DFT results

* TiHfSb [Pnma, orthorhombic]: r²SCAN share of sunlight that a flat surface absorbs 47 %, transmittance of daylight through a film 10 nm thick 28 %, plasmonic quality −ε1/ε2 at 633 nm 0.00, reflectance at 633 nm 50 %, redness a* less yellowness b* 0.2